Calculated properties

According to r²SCAN, NaBH4 (P42/nmc) has an electrons per atom (filled shells, B 2p) of 2.9, a band centre from the valence band top (filled shells, B 2p) of -1.14 eV, an electrons per atom (filled shells, H 1s) of 1.0 and a band centre from the valence band top (filled shells, H 1s) of -2.38 eV.

At the r²SCAN level, Sc6In2N (Fm-3m) shows an electrons per atom (filled shells, Sc 3d) of 1.8, a band centre from the Fermi level (filled shells, Sc 3d) of -1.75 eV, an electrons per atom (filled shells, In 5s) of 1.2, a band centre from the Fermi level (filled shells, In 5s) of -6.20 eV, an electrons per atom (filled shells, In 5p) of 2.9 and a band centre from the Fermi level (filled shells, In 5p) of -2.10 eV.

According to r²SCAN, HfNiAs (Pnma) has an electrons per atom (filled shells, Hf 5d) of 3.3, a band centre from the Fermi level (filled shells, Hf 5d) of -3.16 eV, an electrons per atom (filled shells, Ni 3d) of 8.9, a band centre from the Fermi level (filled shells, Ni 3d) of -2.45 eV, an electrons per atom (filled shells, As 4s) of 1.5 and a band centre from the Fermi level (filled shells, As 4s) of -12.94 eV.

At the r2SCAN+rVV10 level, CsLiPtBr6 (P312) shows an electrons per atom (filled shells, Cs 5p) of 6.0, a band centre from the valence band top (filled shells, Cs 5p) of -6.99 eV, an electrons per atom (filled shells, Pt 5d) of 8.2, a band centre from the valence band top (filled shells, Pt 5d) of -3.29 eV, an electrons per atom (filled shells, Br 4p) of 5.4 and a band centre from the valence band top (filled shells, Br 4p) of -1.47 eV.

According to r²SCAN, D022 VPt3 (I4/mmm) has an electrons per atom (filled shells, V 3d) of 3.8, a band centre from the Fermi level (filled shells, V 3d) of -2.17 eV, an electrons per atom (filled shells, Pt 5d) of 8.9 and a band centre from the Fermi level (filled shells, Pt 5d) of -3.72 eV.

At the r²SCAN level, LaY2Pd2 (P4/mbm) shows an electrons per atom (filled shells, La 5d) of 2.5, a band centre from the Fermi level (filled shells, La 5d) of -1.68 eV, an electrons per atom (filled shells, La 4f) of 0.1, a band centre from the Fermi level (filled shells, La 4f) of -1.84 eV, an electrons per atom (filled shells, Y 4d) of 1.8 and a band centre from the Fermi level (filled shells, Y 4d) of -2.01 eV.

At the r²SCAN level, Ca3Ni7Pd2 (R-3m) shows an electrons per atom (filled shells, Ni 3d) of 8.9, a band centre from the Fermi level (filled shells, Ni 3d) of -1.66 eV, an electrons per atom (filled shells, Pd 4d) of 9.5 and a band centre from the Fermi level (filled shells, Pd 4d) of -3.10 eV.

At the r²SCAN level, GaRh2Se4 (Fd-3m) shows an electrons per atom (filled shells, Ga 4s) of 1.3, a band centre from the Fermi level (filled shells, Ga 4s) of -6.29 eV, an electrons per atom (filled shells, Ga 4p) of 1.6, an electrons per atom (filled shells, Rh 4d) of 8.0, a band centre from the Fermi level (filled shells, Rh 4d) of -2.97 eV and an electrons per atom (filled shells, Se 4p) of 4.3.

At the r²SCAN level, Ba2Pd8As (Amm2) shows an electrons per atom (filled shells, As 4p) of 3.7 and a band centre from the Fermi level (filled shells, As 4p) of -4.06 eV.

According to r2SCAN+U, Ba3Ti2TaO9 (P-3m1) has an electrons per atom (filled shells, O 2p) of 5.0 and a band centre from the Fermi level (filled shells, O 2p) of -4.96 eV.

At the r²SCAN level, Ti5NiRu4 (P4/mmm) shows an electrons per atom (filled shells, Ti 3d) of 2.8, a band centre from the Fermi level (filled shells, Ti 3d) of -2.64 eV, an electrons per atom (filled shells, Ni 3d) of 8.7, a band centre from the Fermi level (filled shells, Ni 3d) of -2.71 eV, an electrons per atom (filled shells, Ru 4d) of 7.4 and a band centre from the Fermi level (filled shells, Ru 4d) of -3.07 eV.

At the r²SCAN level, SmOs4B4 (P42/n) shows an electrons per atom (filled shells, Sm 5d) of 2.0, a band centre from the Fermi level (filled shells, Sm 5d) of -2.96 eV, an electrons per atom (filled shells, Os 5d) of 6.8, a band centre from the Fermi level (filled shells, Os 5d) of -3.56 eV, an electrons per atom (filled shells, B 2p) of 2.5 and a band centre from the Fermi level (filled shells, B 2p) of -4.81 eV.